1. CaF6Os (R-3), 189Os Mössbauer spectrum: r2SCAN osmium isomer shift δIS (rel. to Ir-189 source) 1.60 mm/s